We ran r2SCAN+rVV10 on NbCuK2Se4 [#70] and found that its rms displacement of K along the a axis at 298 K is 0.170 Å, its root-mean-square displacement of potassium atoms along b at 298 K is 0.172 Å, its K c-axis RMS displacement at 298 K is 0.174 Å, its rms displacement of Cu along the a axis at 298 K is 0.108 Å, its root-mean-square displacement of copper atoms along b at 298 K is 0.160 Å and its Cu c-axis RMS displacement at 298 K is 0.170 Å.
We ran r2SCAN+rVV10 on Ca5MnSe6 [C2/m] and found that its rms displacement of Ca along the a axis at 298 K is 0.096 Å, its root-mean-square displacement of calcium atoms along b at 298 K is 0.095 Å, its Ca c-axis RMS displacement at 298 K is 0.096 Å, its rms displacement of Mn along the a axis at 298 K is 0.127 Å, its root-mean-square displacement of manganese atoms along b at 298 K is 0.128 Å and its Mn c-axis RMS displacement at 298 K is 0.128 Å.